compound	functional	volume of the unit cell [Å³]	number of atoms in the cell
calomel (dimercury dichloride)	LAK	235.2	8